DFT results

Task: estimate the PBEsol+DMFT at 600 K with a fixed double counting, paramagnetic result for Fe10Ge3Si3 in P-62m, No. 189 (double counting: fixed, bands: pbesol, kelvin: 600).
Answer: paramagnetic DMFT band gap 0.0 eV, mass enhancement m*/m from DFT+DMFT 3.16, Sommerfeld parameter γ per f.u. in dynamical mean-field theory (DMFT) 313.7 mJ/(mol K²), maximum persistent local moment μ_loc (one Cartesian component, paramagnetic DMFT) 1.49 μ_B and largest instantaneous local magnetic moment along one axis from DMFT 2.19 μ_B